Formula & Space group & System & Theory & Remark & Result \\
\hline
CsBaVS$_4$ & Pnma & - & r2SCAN and r2SCAN+rVV10 & - & electronic contribution to the dielectric constant 4.64; ionic contribution to the dielectric constant 5.00; RI 2.15; birefringence δ 0.092; below-gap reflectance 0.134; α$_e$ 26.5 Å³ per formula unit \\
LiAc$_4$CuO$_8$ & Cmmm & - & r2SCAN & - & incompressibility 114 GPa \\
KUSe$_3$ & Pnma & - & r2SCAN+rVV10 & - & modulus of rigidity 14 GPa; elastic modulus 35 GPa \\
Al(110) [Fm$\bar{3}$m] deposited on La$_2$O$_3$(01$\bar{1}$1) [P$\bar{3}$m1] & - & - & r2SCAN+rVV10 & - & minimum interfacial distance 1.81 Å; interface dipole 2.03 eV \\
K$_2$PtSe$_2$ & Immm & - & r2SCAN+rVV10 shifted to the HSE06 gap & - & theoretical optical absorption onset relative to E$_g$ 0.82 eV; photon energy at which the direct absorption coefficient reaches 10 μm⁻¹ 3.11 eV; 589 nm absorption coefficient due to k-conserving transitions 0.00 per μm; theoretical maximum power conversion efficiency of a 0.5 μm thick solar cell from direct absorption 5.7 % \\
RbEuPO4 & Pnma & - & r2SCAN & - & m*$_{DOS}$ (electrons) 0.29 mₑ; N$_c$ at 300 K 4e+18 cm⁻³; energy offset of the next same-spin conduction band 0.85 eV; energy of the opposite-spin conduction band minimum above the CBM 0.39 eV; m*$_{DOS}$,h 47 mₑ; N$_V$ (300 K) 8.2e+21 cm⁻³ \\
Zr$_2$CuAl$_4$ & Cmcm & - & r2SCAN & - & incompressibility 120 GPa \\
TiOF & P4/mmm & - & r2SCAN+rVV10 & - & incompressibility 205 GPa \\
Cu4Cd2HfSnS8 & Amm2 & - & M08-SO & - & theoretical band gap 3.96 eV \\
MgGe$_2$O$_5$ & C2/c & p-type conduction & HSE06 + spin-orbit coupling & - & thermoelectric power at 300 K and a carrier density of 1e+18 cm⁻³ 698 μV K⁻¹; thermoelectric power at 300 K and a carrier density of 1e+19 cm⁻³ 500 μV K⁻¹; thermoelectric power at 300 K and a carrier density of 1e+20 cm⁻³ 305 μV K⁻¹; thermoelectric power at 300 K and a carrier density of 1e+21 cm⁻³ 136 μV K⁻¹ \\
Rb2HfS3 & Cmcm & - & r2SCAN+rVV10 & - & E_above_hull 0.0 meV/atom; energy of cohesion 4.66 eV/atom; crystal density 4.11 g/cm3; energy of formation including the spin-orbit interaction -1.734 eV/atom \\
La$_2$Cu$_2$Ga & Cmmm & - & r2SCAN & - & product of resistivity and electron mean free path along the least favourable axis 20.3 ×10⁻¹⁶ Ω m² \\
Sr$_5$Bi$_2$O$_2$ & P4/mmm & - & AMSET without the carriers' screening of phonons (r2SCAN's bands fitted to HSE06's, with spin-orbit coupling) & - & μ$_h$ (AMSET, 600 K) 44 cm² V⁻¹ s⁻¹; p-type PF_max (AMSET, 600 K) 4.8 μW/(cm K²); S (AMSET, p = 10¹⁹ cm⁻³, T = 600 K) 222 μV K⁻¹; maximum p-type thermoelectric figure of merit at 600 K (assumed κ$_L$) 0.20; AMSET hole mobility along the second-best axis at 600 K 57 cm² V⁻¹ s⁻¹; polar optical phonon scattering rate of holes in the pure crystal at 600 K 171.1 per ps \\
Cs2ZrCl8 & C2/m & - & r2SCAN+rVV10 & - & E_above_hull 50 meV/atom; energy of cohesion 3.59 eV/atom; crystal density 2.95 g/cm3 \\
AgZnPO4 & P21/c & - & r2SCAN & - & P rms displacement from equilibrium along a, ⟨u_a²⟩^(1/2), at 298 K 0.098 Å; P rms displacement from equilibrium along b, ⟨u_b²⟩^(1/2), at 298 K 0.094 Å; root mean square atomic displacement (P, ∥ c, 298 K) 0.098 Å; O rms displacement from equilibrium along a, ⟨u_a²⟩^(1/2), at 298 K 0.132 Å; O rms displacement from equilibrium along b, ⟨u_b²⟩^(1/2), at 298 K 0.131 Å; root mean square atomic displacement (O, ∥ c, 298 K) 0.128 Å \\
Li$_3$Ba$_2$AgBi$_4$ & P$\bar{4}$m2 & - & r2SCAN+rVV10 & - & volume 27.8 Å³/atom \\
V(C4O4)F·2H2O & P21/c & - & r2SCAN+U+rVV10 & - & effective hole mass 20° away from the [101] direction 1.4 mₑ; effective hole mass 18° away from the [10$\bar{1}$] direction 8.8 mₑ \\
Be5Te4S & P21 & - & a thermal average over PBEsol's bands (fitted to HSE06's, with spin-orbit coupling) & - & HSE06 hole conductivity mass m*$_{cond}$ 0.532 mₑ \\
LuCoC$_2$ & Amm2 & - & PBE0 & - & spin moment per Co atom 0.00 μB \\
NdScSi & I4/mmm & - & r2SCAN & - & density of states at the Fermi level 0.51 per eV per atom \\
CrNi$_5$Rh$_6$ & Cmmm & - & HSE06 & - & theoretical band gap 0.00 eV \\
BaYAg$_2$ & P4/mmm & - & r2SCAN & - & lattice parameter a 3.797 Å; c 7.842 Å; crystal density 6.492 g/cm3; average nearest-neighbor distance ⟨d$_{NN}$⟩ 3.200 Å; average distance from Ag to its 5 nearest neighbors 3.083 Å \\
NdV$_2$O$_6$(IO$_3$) & Pbcm & - & HSE06 & 4f levels left out & theoretical lowest direct bandgap 3.94 eV; theoretical E$_g$ (with SOC) 3.90 eV; theoretical smallest direct gap including spin–orbit coupling (SOC) 3.94 eV \\
BaAg$_2$BS$_4$ & I$\bar{4}$2m & - & r2SCAN & - & volume 20.6 Å³/atom \\